Calculated properties

MgCd2S3 (Imm2), antisite S on the Cd sublattice; HSE; ε(-1/-2) − E_v: 2.30 eV; E_c − ε(-1/-2): 0.48 eV
ZrW2O8 (P213), O vacancy, site 4a at 0.48 0.48 0.48; DD-RSH-CAM (remark: further charges may be stable); ε(+2/+1) − E_v: 4.77 eV; E_c − ε(+2/+1): 2.43 eV; ε(+1/0) − E_v: 5.45 eV; E_c − ε(+1/0): 1.75 eV
Cd8Te7Se (F-43m), F on Se's site; HSE (remark: further charges may be stable); ε(+1/-1) − E_v: 1.34 eV; E_c − ε(+1/-1): 0.06 eV
Lu(SeO3)F (P2_1/m), antisite F on the O sublattice, 2e site (0.08, 0.25, 0.47); DD-RSH-CAM; ε(+1/0) − E_v: 3.54 eV; E_c − ε(+1/0): 3.94 eV; ε(0/-1) − E_v: 4.67 eV; E_c − ε(0/-1): 2.81 eV
CdZnS2 (P-4m2), Cd vacancy; r2SCAN with HSE06 band edges (remark: further charges may be stable); ε(+2/0) − E_v: 0.61 eV; E_c − ε(+2/0): 1.93 eV; ε(-1/-2) − E_v: 1.18 eV; E_c − ε(-1/-2): 1.36 eV
orthorhombic inverse perovskite Sr3SiO, Si vacancy; DD-RSH-CAM (remark: further charges may be stable); ε(+2/+1) − E_v: 0.63 eV; E_c − ε(+2/+1): 0.02 eV; ε(+1/0) − E_v: 0.65 eV; E_c − ε(+1/0): 0.00 eV
AgZnPS4 (Pna2_1), antisite Zn on the Ag sublattice; r2SCAN with HSE06 band edges (remark: further charges may be stable); ε(+1/-1) − E_v: 2.43 eV; E_c − ε(+1/-1): 0.96 eV; ε(-1/-3) − E_v: 3.19 eV; E_c − ε(-1/-3): 0.20 eV
KCu4AsS4 (P2_1), F dopant on a S site, site at 0.34 0.44 0.95, multiplicity 2, Wyckoff letter a; HSE; ε(+1/0) − E_v: 0.89 eV; E_c − ε(+1/0): 1.35 eV; ε(0/-1) − E_v: 1.17 eV; E_c − ε(0/-1): 1.08 eV